Computed values

formula  space group  functional  result
C30H20Co2N6O8  P-1  r2SCAN+rVV10  convex hull distance ΔE_hull 195 meV/atom; atomization energy per atom 5.40 eV per atom; density 1.85 g/cc
AgSn2TeSe2  Cmc2_1  HSE  calculated VBM–CBM gap 0.00 eV